DFT results

crystal & space group & method & result \\
\hline
HfNb2CN2 & I4mm & hybrid DFT (HSE06) & volume of the conventional unit cell (12 atoms) 133.8 Å³ \\
MgZn$_4$SSe$_4$ & I-4m2 & DFT (r2SCAN) & volume of the conventional unit cell 454.2 Å³; number of atoms in the cell 20 \\